Q: What does DFT (r2SCAN) give for Ir₄SrSi₃ (#123)?
A: The mean Bader basin volume (Sr) is 16.3 Å³, the mean Bader basin volume (Ir) is 21.0 Å³ and the mean Bader basin volume (Si) is 10.7 Å³.

Q: What does a dielectric-dependent hybrid + spin-orbit coupling give for the β-(In0.125Ga0.875)2O3/β-(Al0.125Ga0.875)2O3 heterojunction, (−201) orientation, at the in-plane lattice constant of β-(Al0.125Ga0.875)2O3 (remark: this method failed a lab check: barrier for holes)?
A: The hole barrier from the first layer into the second is 0.160 eV.

Q: What does r²SCAN+U give for thortveitite-type V₂Mn₂O₇?
A: The hole mass (at 9° from c) is 1.3 m_e, the hole mass (along b) is 1.7 m_e and the hole mass (at 9° from the normal to the bc plane) is 2.8 m_e.

Q: What does DFT (r2SCAN) give for Rh₆NiCr₂ (#69)?
A: The plasma frequency is 5.27 eV, the rms Fermi velocity is 3.97 ×10⁵ m/s, the resistivity times mean free path is 7.87 ×10⁻¹⁶ Ω m², the lowest plasma frequency is 4.49 eV, the highest plasma frequency is 5.73 eV and the resistivity times mean free path along best axis is 6.91 ×10⁻¹⁶ Ω m².

Q: What does r²SCAN+D3(BJ) give for neutral carbon at an interstitial site in Hf₂Sc₂N₃ (#2) (28-atom cell, from the pure elements)?
A: The formation energy is -2.3 eV.

Task: estimate the r²SCAN with HSE06 band edges result for Lu₂Ge₂O₇ (#2).
Answer: p type limit above valence band 1.53 eV and n type limit below conduction band 1.69 eV

Q: What does DFT (r2SCAN) give for Cr₄MgCu₂S₈ (#166) (at 600 K)?
A: The frequency below which heat is carried (50%) is 54 cm-1 and the frequency below which heat is carried (90%) is 200 cm-1.

Q: What does hybrid DFT (HSE06) give for Ti₄C₂GeAl (#187)?
A: The density of states within about 0.2 eV of the Fermi level is 0.292 states/eV per atom.